Compound; Symmetry; measured; Functional; Remark; Result
FrAsO₂; No. 57; -; r2SCAN; -; "energy above the convex hull 7 meV per atom; D_calc 5.62 g/cm^3; SOC-corrected formation energy -1.565 eV/atom"
Cs₂ZnTiS₄; No. 70; -; r2SCAN+rVV10; -; "energy above the convex hull 0.0 meV per atom; cohesive energy 4.05 eV/atom; D_calc 3.47 g/cm^3"
SrMn₂O₄; No. 59; -; r2SCAN+U; -; "energy above the convex hull 9 meV per atom; D_calc 4.66 g/cm^3"
BaBeBr4; Pnna; -; r2SCAN+rVV10; -; "energy above the convex hull 0.0 meV per atom; cohesive energy 3.85 eV/atom; D_calc 4.26 g/cm^3"
Sr2CuAgAs2; P-6m2; -; r2SCAN; -; "energy above the convex hull 26 meV per atom; cohesive energy 3.59 eV/atom; D_calc 5.79 g/cm^3"
Tb3InS6; Pnnm; -; r2SCAN; 4f levels left out; "energy above the convex hull 0.0 meV per atom; D_calc 6.05 g/cm^3"
AcGaNpO₆; No. 149; -; r2SCAN+U; -; "energy above the convex hull 24 meV per atom; D_calc 7.76 g/cm^3"
NaBa₃AuO₆; No. 167; -; r2SCAN; -; "energy above the convex hull 0.0 meV per atom; cohesive energy 4.52 eV/atom; D_calc 6.78 g/cm^3; SOC-corrected formation energy -2.028 eV/atom"
FeV(P₂O₇)₂; No. 1; -; r2SCAN+U; -; "energy above the convex hull 27 meV per atom; D_calc 2.95 g/cm^3"
C₉H₉CrNO₇; No. 9; -; r2SCAN+rVV10; -; "energy above the convex hull 318 meV per atom; cohesive energy 4.95 eV/atom; D_calc 1.70 g/cm^3"
MoI3; P63/mcm; MoI3 (phase not stated): formation enthalpy -113 kJ/mol; r2SCAN+U+rVV10; -; "energy above the convex hull 26 meV per atom; D_calc 5.27 g/cm^3; SOC-corrected formation energy -0.450 eV/atom"
RbPH₂Cl₈; No. 2; -; r2SCAN+rVV10; -; "energy above the convex hull 23 meV per atom; cohesive energy 2.63 eV/atom; D_calc 2.45 g/cm^3"